Calculated properties

r2SCAN meta-GGA predicts that TlV3O8 in P21/m has a static relative permittivity of 22.2.
r2SCAN meta-GGA predicts that FeNiAs₄ in P2/m has a resistivity–mean free path product along the worst axis of 120 ×10⁻¹⁶ Ω m².